Calculated properties

Pb<sub>3</sub>Hf<sub>2</sub>SnO<sub>9</sub> [P3m1]; r2SCAN meta-GGA; a: 5.829 Å; unit cell dimension c: 7.232 Å
Cs<sub>2</sub>S<sub>2</sub>O<sub>6</sub>(10-10) surface [P6<sub>3</sub>mc], top layer Cs (out of CsS<sub>2</sub>), then O, 2 O, 2 S (out of CsS<sub>2</sub>) and 2 O; r2SCAN meta-GGA; specific surface energy: 0.18 J/m2
AgCuGa<sub>2</sub>O<sub>4</sub> [P-6m2], F-on-O substitution, site 2g at 0 0 0.18, in the growth that favours it most; r²SCAN with HSE06 band edges; energy of defect formation with the Fermi level at the gap centre: 1.07 eV
PtCoNi<sub>2</sub>Si<sub>2</sub> [P4mm]; r2SCAN meta-GGA; average DOS within approximately ±0.4 eV of the Fermi level: 0.653 states/eV per atom; isotropic shear modulus μ (Hill approximation): 74.13 GPa; VRH-averaged elastic modulus E: 200.4 GPa; elastic stiffness c11: 274.8 GPa; elastic stiffness c12: 200.7 GPa; elastic stiffness c13: 174.3 GPa
Pr<sub>4</sub>Ni<sub>2</sub>InB<sub>6</sub> [R-3m]; r2SCAN meta-GGA; formation energy per atom: -0.49 eV atom⁻¹
SrPdBr<sub>6</sub> [R-3m]; r2SCAN meta-GGA; atomic volume: 34.3 A^3/atom
C<sub>16</sub>Cl<sub>8</sub>N<sub>2</sub> [P-1]; TASK; theoretical band gap E<sub>g</sub>: 1.38 eV
Sr2PbMnCl8 [P2/m]; r²SCAN+U+rVV10; ΔE to next VB (same spin): 0.00 eV
InGa<sub>3</sub>N<sub>4</sub> [P3m1], Ni-on-Ga substitution, site 1b at 1/3 2/3 0.26; HSE06 hybrid DFT; acceptor ionization energy (−/0): 1.01 eV; trap depth E<sub>c</sub> − E<sub>t</sub> (−/0): 0.84 eV
BaBi<sub>2</sub>F<sub>8</sub> [C2/m], n-type carriers; r²SCAN+SOC; largest ratio of power factor to scattering time at 300 K: 12 ×10¹⁰ W/(m K² s); largest ratio of power factor to scattering time at 600 K: 19 ×10¹⁰ W/(m K² s); largest ratio of power factor to scattering time at 900 K: 22 ×10¹⁰ W/(m K² s)
monolayer WSe2 on Co(0001); r²SCAN+rVV10 with HSE06 band edges (remark: this method failed a lab check: a barrier's change between two contacts, against spectra); n-SBH: 0.723 eV; p-SBH: 1.03 eV
ZnInPS [R3m], at 300 K; r2SCAN meta-GGA; median MFP of heat-carrying phonons: 170 nm; median group velocity of heat-carrying phonons: 2.5 km s⁻¹; median phonon lifetime (heat-carrying modes): 64 ps